Formula & Symmetry & System & Functional & Result & measured \\
\hline
hexagonal LiScSn & P6$_{3}$/mmc, hexagonal & - & r²SCAN & density 4.65 g/cm³; cohesive energy 3.54 eV/atom; states at Fermi level 0.423 per eV per atom & - \\
monoclinic MnSbO$_{2}$(OH) & Cc, monoclinic & - & r²SCAN+U & density 4.83 g/cm³ & - \\
GdInBi & Cmcm & - & r²SCAN & density 8.93 g/cm³; energy above competing phases 79 meV/atom; cohesive energy 3.56 eV/atom; states at Fermi level 0.31 per eV per atom & - \\
monoclinic BaYInTe$_{3}$ & C2/m, monoclinic & - & GGA-PBE & density 5.40 g/cm³; energy above competing phases 38 meV/atom; cohesive energy 3.85 eV/atom & - \\
orthorhombic K$_{2}$PtP$_{2}$ & Cmcm, orthorhombic & - & r²SCAN+rVV10 & density 4.33 g/cm³; cohesive energy 3.64 eV/atom & - \\
cubic Tl$_{2}$Sr$_{2}$(CO$_{3}$)$_{3}$ & I2$_{1}$3, cubic & - & r²SCAN & density 5.37 g/cm³; energy above competing phases 27 meV/atom; cohesive energy 5.48 eV/atom & - \\
orthorhombic RbPbF$_{3}$ & Pnma, orthorhombic & - & r²SCAN & density 5.73 g/cm³; energy above competing phases 39 meV/atom; cohesive energy 3.90 eV/atom & - \\
orthorhombic RbSrAs & Pnma, orthorhombic & - & r²SCAN+rVV10 & density 3.91 g/cm³; energy above competing phases -59 meV/atom; cohesive energy 2.94 eV/atom & - \\
MnF2 & Pbcn & - & r²SCAN+U & density 3.98 g/cm³; energy above competing phases -333 meV/atom & density 3.99 g/cm³ (orthorhombic high-pressure phase (II), X-ray density, X-ray diffraction) \\
hexagonal NaPt$_{2}$Ga & P6$_{3}$/mmc, hexagonal & ISPIN = 1 & r²SCAN & density 11.53 g/cm³; cohesive energy 4.23 eV/atom; states at Fermi level 0.32 per eV per atom & - \\
tetragonal BeSiO$_{3}$ & I-42d, tetragonal & - & r²SCAN & density 2.77 g/cm³; cohesive energy 6.31 eV/atom & - \\
orthorhombic ScPtZn & Cmcm, orthorhombic & - & GGA-PBE & density 9.68 g/cm³; energy above competing phases -87 meV/atom; cohesive energy 4.53 eV/atom; states at Fermi level 0.48 per eV per atom & - \\
tetragonal BePdS$_{2}$ & P4$_{2}$/mmc, tetragonal & - & r²SCAN & density 4.50 g/cm³; energy above competing phases 28 meV/atom; cohesive energy 4.27 eV/atom & - \\
hexagonal Y$_{2}$PdSi$_{3}$ & P6/mmm, hexagonal & - & r²SCAN & density 5.24 g/cm³; energy above competing phases -67 meV/atom; cohesive energy 5.36 eV/atom; states at Fermi level 0.35 per eV per atom & - \\
triclinic BaGa$_{2}$GeS$_{6}$ & P1, triclinic & - & r²SCAN+rVV10 & density 3.90 g/cm³; energy above competing phases -20 meV/atom; cohesive energy 4.21 eV/atom & BaGa2GeS6 (trigonal, R3): density 3.89 g/cm³ (X-ray density) \\
hexagonal LuAcBe$_{2}$Si$_{2}$ & P6$_{3}$/mmc, hexagonal & - & r²SCAN & density 6.90 g/cm³; cohesive energy 4.69 eV/atom; states at Fermi level 0.42 per eV per atom & - \\
tetragonal Be$_{4}$Cr$_{3}$O$_{13}$ & P-4, tetragonal & - & r²SCAN & density 2.07 g/cm³; energy above competing phases 74 meV/atom; cohesive energy 5.26 eV/atom & - \\
Y2Re2O7 & Fd-3m & - & r²SCAN & density 8.17 g/cm³; energy above competing phases 60 meV/atom; cohesive energy 6.56 eV/atom & - \\
SrSb2O6 & P63/mcm & - & r²SCAN & density 5.40 g/cm³; energy above competing phases -100 meV/atom; cohesive energy 4.74 eV/atom & - \\
rhombohedral LiOsMoO$_{6}$ & R3, rhombohedral & - & r²SCAN & density 6.47 g/cm³; energy above competing phases 61 meV/atom; cohesive energy 5.32 eV/atom; states at Fermi level 0.19 per eV per atom & - \\
monoclinic (ClO$_{2}$)BF$_{4}$ & Cc, monoclinic & - & r²SCAN+D4 & density 2.49 g/cm³; energy above competing phases -32 meV/atom & - \\
rhombohedral Ce$_{2}$Th$_{3}$N$_{6}$H$_{2}$ & R-3m, rhombohedral & - & r²SCAN+rVV10 & density 8.83 g/cm³; energy above competing phases 37 meV/atom; cohesive energy 6.29 eV/atom & - \\
orthorhombic KPt$_{4}$Ge$_{2}$ & Cmmm, orthorhombic & - & r²SCAN & density 12.51 g/cm³; cohesive energy 4.85 eV/atom; states at Fermi level 0.37 per eV per atom & - \\
orthorhombic O & Cmcm, orthorhombic & ISPIN = 1 & r²SCAN+D4 & density 2.24 g/cm³ & O2 (γ, Pm-3n): density 1.34 g/cm³ (crystallographic) \\
cubic Ca$_{3}$SbCl$_{3}$ & Pm-3m, cubic & - & r²SCAN+rVV10 & density 2.79 g/cm³; energy above competing phases 75 meV/atom; cohesive energy 4.10 eV/atom & - \\
tetragonal Ti$_{4}$NbMoAl$_{2}$ & I4/mmm, tetragonal & - & r²SCAN & density 5.55 g/cm³; cohesive energy 5.04 eV/atom; states at Fermi level 0.99 per eV per atom & - \\
rhombohedral AgPbBr$_{3}$ & R-3, rhombohedral & - & r²SCAN+rVV10 & density 5.91 g/cm³; cohesive energy 2.91 eV/atom & - \\
cubic Li$_{2}$CoGe & F-43m, cubic & - & r²SCAN & density 4.70 g/cm³; energy above competing phases 117 meV/atom; cohesive energy 3.11 eV/atom; states at Fermi level 0.25 per eV per atom & - \\
tetragonal Ca$_{13}$Ni$_{2}$Pb$_{2}$ & I4/mmm, tetragonal & - & r²SCAN & density 3.21 g/cm³; energy above competing phases 92 meV/atom; cohesive energy 2.65 eV/atom; states at Fermi level 0.69 per eV per atom & - \\
hexagonal Y$_{5}$Ir$_{3}$ & P6$_{3}$/mcm, hexagonal & - & r²SCAN & density 9.07 g/cm³; energy above competing phases 49 meV/atom; cohesive energy 6.03 eV/atom; states at Fermi level 0.59 per eV per atom & - \\
tetragonal Mn$_{2}$Co$_{3}$IrSi$_{2}$ & P-4m2, tetragonal & - & r²SCAN & density 9.55 g/cm³; cohesive energy 5.16 eV/atom; states at Fermi level 0.249 per eV per atom & - \\
TiNb4MoSn2 & P-4m2 & - & r²SCAN & density 8.64 g/cm³; cohesive energy 5.54 eV/atom; states at Fermi level 1.29 per eV per atom & - \\